Calculated properties

| Formula | Space group | Functional | L* value | Color coordinate a* | CIE 1976 b* coordinate | C* (CIELAB color) |
|---|---|---|---|---|---|---|
| La4Sn | Imma | DFT (r2SCAN) | 83 | 0.00 | 3 | 3 |
| Y4SiTe2S | P2/m | r²SCAN+rVV10 | 63 | 2 | 2 | 3 |
| intermetallic Pd<sub>4</sub>AgSn | C2/m | DFT (r2SCAN) | 80 | 1 | 6 | 6 |
| SrLaGe<sub>3</sub> (strontium lanthanum germanide) | Cmcm | DFT (r2SCAN) | 70 | 6 | -3 | 7 |
| intermetallic YAuGa | Imm2 | DFT (r2SCAN) | 75 | 0.00 | 6 | 6 |
| intermetallic Ca<sub>2</sub>Ga<sub>7</sub>Al | P-4m2 | DFT (r2SCAN) | 82 | 1 | -3 | 3 |
| Ni<sub>7</sub>GaBi<sub>2</sub>As<sub>2</sub> (nickel gallium bismuth arsenide) | I4/mmm | DFT (r2SCAN) | 84 | -1 | 4 | 4 |
| Mg3InGa7 | Cmcm | DFT (r2SCAN) | 89 | 1 | -2 | 3 |